Simulation summary

r²SCAN predicts that Nb₂SnF₁₁ (Ibam, #72) has a principal EFG component Vzz at the Sn site of -1.39 ×10²¹ V/m², an EFG asymmetry parameter η at the Sn site of 0.18, a principal EFG component Vzz at the Nb site of -8.04 ×10²¹ V/m², an EFG asymmetry parameter η at the Nb site of 0.89, a magnitude of the Nb quadrupole coupling constant of 62.2 MHz and a maximum niobium nuclear quadrupole resonance (NQR) frequency of 9.67 MHz.

r2SCAN+U+rVV10 gives Mn₅NiO₁₂ (C2/m, #12) a principal EFG component Vzz at the Ni site of -3.55 ×10²¹ V/m², an EFG asymmetry parameter η at the Ni site of 0.00, a magnitude of the Ni quadrupole coupling constant of 13.9 MHz and a maximum nickel nuclear quadrupole resonance (NQR) frequency of 6.96 MHz.